DFT results

| crystal | symmetry | case | method | result | lab value |
|---|---|---|---|---|---|
| Be-doped (10^17.53 cm⁻³) GaAs alloyed with 33% AlAs and grown at 600 °C with an anion share of 0.42 | - | - | HSE (33% exact exchange) defect energies in mass action | log10 of the holes per cm³ 17.47; supersaturation -0.401 eV | - |
| BaB₂Se₄ | I4/m, #87 | - | DFT-HSE06 | theoretical band gap 3.1 eV | - |
| AlHfC₂ | P6̄m2, #187 | - | DFT-PBEsol | lowest optical phonon at the zone centre (negative if imaginary) 198.1 cm⁻¹; resistivity from phonons at 300 K (in the basal plane) 60.26 μΩ cm; resistivity from phonons at 300 K (along c) 13.62 μΩ cm; electrons' mean free path at 300 K 3.471 nm | - |
| SnGeP₄ | Pnma, #62 | - | r2SCANh | theoretical least direct gap 1.67 eV; density 3.60 g/cm³ | - |
| Ga₅AlAs₆ | P3m1, #156 | Fe on the Ga site (site 3 of 5), 1 in 15 | DFT-PBEsol | substitution energy 1.9 eV | - |
| CsAu | P6̄2m, #189 | - | DFT-r2SCAN | density 6.47 g/cm³; cohesive energy 2.34 eV/atom | CsAu (CsCl type, Pm-3m): density 7.065 g/cm³ |
| NaPb2BiTe4 | P2/m | - | r2SCAN+rVV10 | net magnetic moment 0.0 μB per atom | - |
| β-PbO | Pbcm | sheet, 2 layers | PBE+D3(BJ) | cleavage energy 0.4 J/m² | - |
| InGaSe₂ | - | freestanding sheet, two layers, turned 180°, Se over Se | PBE+D3 | binding energy of the two layers 0.183 J/m² | - |
| HfMnCo₂B | P4/mbm, #127 | - | DFT-r2SCAN | largest atomic moment 3.43 μB; magnetisation 0.00 T; size of the spin polarisation at Fermi level 0.0 %; lead of parallel spins over the best other order -21 meV per magnetic atom | - |
| CdMn3O6 | R-3 | - | r2SCAN+U | volume 11 Å³ per atom | - |
| Ga₂AlAs₃ | I4̄m2, #119 | - | RPBE | mean electron effective mass 0.04 electron masses | - |